Calculated properties

## NaGa2PaI8 (P2/m)
r²SCAN+rVV10 results
E_above_hull: 86 meV atom⁻¹
atomization energy per atom: 2.97 eV/atom
density: 4.81 g/cm^3
DFT+SOC formation energy: -0.825 eV/atom

## PoRb$_{2}$Se$_{4}$ (C2/m), at T = 300 K
r²SCAN+rVV10 results
cubic force at classical thermal amplitudes (% of harmonic): 24
percentage of the inverse lifetime of heat-carrying phonons due to four-phonon collisions: 10
percentage of lattice thermal conductivity from wave-like tunnelling: 10

## AgAuC2O6 (R-3), 1 + 1 superlattice
r²SCAN results
computed VBM–CBM gap: 0.00 eV

## MgO$_{3}$Pt (R$\bar{3}$)
r²SCAN results
cell volume per atom: 10.8 Å^3/atom

## MnTiVSe2S2 (Cm)
r²SCAN results
cell volume per atom: 19.2 Å^3/atom

## CoF$_{6}$Zn (P$\bar{3}$1c)
r²SCAN+U results
magnitude of C$_{Q}$(Co): 143 MHz
maximum cobalt nuclear quadrupole resonance (NQR) frequency: 30.6 MHz
electric field gradient (EFG) V$_{zz}$ at fluorine nuclei: 20.0 ×10²¹ V/m²
η of the EFG at F: 0.13

## CdSc2S4 (Fd-3m)
r²SCAN+SOC results
undoped electrical conductivity over relaxation time at 900 K: 0.0017 ×10¹⁸ per Ω m s

## GaNb$_{2}$Pd$_{8}$ (Immm)
r²SCAN results
average Nb Bader charge: 1.51 e
average Pd Bader charge: -0.46 e
average Ga Bader charge: 0.64 e